Simulation summary

Crystal & Space group & Method & net magnetic moment μ [Bohr magnetons per atom] \\
\hline
sodium lithium nickel oxide (Na$_2$LiNi$_3$O$_6$) & P$\bar{1}$, no. 2 & r2SCAN+U & 0.0 \\